DFT results

Pt5MgP (space group P4/mmm)
functional: r²SCAN
pressure derivative of the highest mode frequency: 3.8 cm-1/GPa
mode Grüneisen parameter γ of the highest optical phonon: 2.46
min. Grüneisen γ (modes ≥ 50 cm-1): 2.2
bulk modulus (K): 218 GPa

FeMg3Si2O8 (space group Pmc21)
functional: r²SCAN+U
pressure derivative of the highest mode frequency: 5.2 cm-1/GPa
mode Grüneisen parameter γ of the highest optical phonon: 0.70
min. Grüneisen γ (modes ≥ 50 cm-1): 0.11
bulk modulus (K): 133 GPa
observed: Mg1.5Fe0.5SiO4 (alloy, wadsleyite, Imma): bulk modulus = 173 GPa (298 K, isothermal)

La3BiO7 (space group Cmcm)
functional: r²SCAN
pressure derivative of the highest mode frequency: 6.5 cm-1/GPa
mode Grüneisen parameter γ of the highest optical phonon: 1.35
min. Grüneisen γ (modes ≥ 50 cm-1): 0.0
bulk modulus (K): 135 GPa

Ni3Fe (space group P63/mmc)
functional: r²SCAN
pressure derivative of the highest mode frequency: 3.1 cm-1/GPa
mode Grüneisen parameter γ of the highest optical phonon: 2.22
min. Grüneisen γ (modes ≥ 50 cm-1): 1.4
bulk modulus (K): 212 GPa

Gd2B4O9 (space group P-1)
functional: r²SCAN
pressure derivative of the highest mode frequency: 3.7 cm-1/GPa
mode Grüneisen parameter γ of the highest optical phonon: 0.41
min. Grüneisen γ (modes ≥ 50 cm-1): 0.09
bulk modulus (K): 154 GPa

Ti4Gd2O11 (space group C2/c)
functional: r²SCAN
pressure derivative of the highest mode frequency: 3.4 cm-1/GPa
mode Grüneisen parameter γ of the highest optical phonon: 0.60
min. Grüneisen γ (modes ≥ 50 cm-1): -0.16
bulk modulus (K): 148 GPa

CrNb4Si3 (space group I4/mcm)
functional: r²SCAN
pressure derivative of the highest mode frequency: 4.3 cm-1/GPa
mode Grüneisen parameter γ of the highest optical phonon: 1.70
min. Grüneisen γ (modes ≥ 50 cm-1): 0.7
bulk modulus (K): 187 GPa

Mo2Cu3O9 (space group Pnma)
functional: r²SCAN
pressure derivative of the highest mode frequency: 2.0 cm-1/GPa
mode Grüneisen parameter γ of the highest optical phonon: 0.09
bulk modulus (K): 47 GPa